First-principles data

- Cmcm TaB(010) on F-43m BP(110), fit 2: r2SCAN+rVV10 minimum interfacial distance 2.26 Å, interfacial dipole -0.752 eV
- cubic ScSe(100) grown on cubic Rb2Te(110): r2SCAN+rVV10 minimum interfacial distance 3.04 Å, interfacial dipole 0.997 eV
- Fm-3m Pt(100) on I41/a SrWO4(001): r2SCAN+rVV10 minimum interfacial distance 2.16 Å, interfacial dipole 1.54 eV
- orthorhombic Pd7Se4(100) grown on orthorhombic AlInN2(010) [wurtzite (10-10)]: r2SCAN+rVV10 minimum interfacial distance 1.93 Å
- hexagonal Mo2GaC(0001) grown on monoclinic Bi2In4S9(001): r2SCAN+rVV10 minimum interfacial distance 2.35 Å, interfacial dipole 2.39 eV
- face-centered cubic Au(100) grown on tetragonal Rb2HgO2(001): r2SCAN+rVV10 minimum interfacial distance 3.75 Å, interfacial dipole 2.22 eV
- trigonal GeO2(10-11) grown on scheelite HfGeO4(001): r2SCAN+rVV10 minimum interfacial distance 1.84 Å
- tetragonal CuMnAs(100) grown on trigonal SrZn2As2(0001): r2SCAN+rVV10 minimum interfacial distance 2.53 Å, interfacial dipole 0.169 eV
- Pm-3m MgPd(110) on P2/c GdTaO4(010): r2SCAN+rVV10 minimum interfacial distance 2.06 Å, interfacial dipole 0.62 eV
- cubic AlP(100) grown on antiferroelectric PbZrO3(001): r2SCAN+rVV10 minimum interfacial distance 1.61 Å
- tetragonal ZrS(001) grown on cubic InSb(110): r2SCAN+rVV10 minimum interfacial distance 2.99 Å, interfacial dipole -1.21 eV
- orthorhombic Cu2SnTe3(010) grown on tetragonal BaHfN2(001): r2SCAN+rVV10 minimum interfacial distance 2.09 Å, interfacial dipole 2.80 eV
- face-centered cubic Pd(100) grown on monoclinic InGa3N4(010) [wurtzite (11-20)]: r2SCAN+rVV10 minimum interfacial distance 2.03 Å, interfacial dipole 0.474 eV
- CaF2-type NiSi2(111) grown on tetragonal PdSe(100): r2SCAN+rVV10 minimum interfacial distance 2.33 Å, interfacial dipole -0.70 eV
- Fd-3m Ge(111) on Fd-3m Si(111): r2SCAN+rVV10 minimum interfacial distance 2.39 Å
- B2 HoHg(100) grown on scheelite-type CaWO4(001): r2SCAN+rVV10 minimum interfacial distance 2.10 Å, interfacial dipole -0.515 eV
- orthorhombic Pt3Ge2(001) grown on zircon-type CaCrO4(100): r2SCAN+rVV10 minimum interfacial distance 1.88 Å, interfacial dipole -0.445 eV
- cubic MgAl2O4(100) grown on tetragonal Ba3TiS5(001): r2SCAN+rVV10 minimum interfacial distance 2.22 Å, interfacial dipole -1.08 eV
- cubic HfN(100) grown on chalcopyrite AgInTe2(110), lattice match 2: r2SCAN+rVV10 minimum interfacial distance 2.93 Å, interfacial dipole -2.06 eV
- Cmcm ZrSi2(010) on P63mc AlN(11-20): r2SCAN+rVV10 minimum interfacial distance 2.18 Å
- B32 LiGa(110) grown on B1 MgO(100): r2SCAN+rVV10 minimum interfacial distance 1.94 Å, interfacial dipole 1.14 eV
- A15 Nb3Te(111) grown on wurtzite-stannite Cu2MgSiS4(010): r2SCAN+rVV10 minimum interfacial distance 2.42 Å, interfacial dipole -0.67 eV
- tetragonal Ni3P(110) grown on tetragonal Cu2ZnSiTe4(001): r2SCAN+rVV10 minimum interfacial distance 2.33 Å, interfacial dipole 0.71 eV
- Fm-3m Ir(110) on I-43d Bi4Ge3O12(110): r2SCAN+rVV10 minimum interfacial distance 2.00 Å, interfacial dipole 0.29 eV
- Co2Si-type Ni2Ge(001) grown on rhombohedral GeTe(11-20): r2SCAN+rVV10 minimum interfacial distance 2.30 Å, interfacial dipole 0.02 eV
- rutile-type RuO2(110) grown on stannite-type Cu2CdGeTe4(001): r2SCAN+rVV10 minimum interfacial distance 1.90 Å, interfacial dipole 1.04 eV
- fcc Cu(111) grown on cubic LaP(100): r2SCAN+rVV10 minimum interfacial distance 2.38 Å, interfacial dipole 1.50 eV
- TaN(11-20) (P-62m) grown on tetragonal SrGa4(112): r2SCAN+rVV10 minimum interfacial distance 1.97 Å
- Fm-3m HoAs(100) on P-4m2 AlInP2(001) [zincblende (100)]: r2SCAN+rVV10 minimum interfacial distance 2.97 Å, interfacial dipole -0.550 eV
- rhombohedral LiCoO2(10-14) grown on cubic perovskite KMgH3(100): r2SCAN+rVV10 minimum interfacial distance 1.59 Å
- cubic HfRu(100) grown on hexagonal WS2(0001): r2SCAN+rVV10 minimum interfacial distance 2.50 Å, interfacial dipole -0.348 eV
- tetragonal WSi2(001) grown on cubic AlP(110): r2SCAN+rVV10 minimum interfacial distance 2.29 Å, interfacial dipole -0.219 eV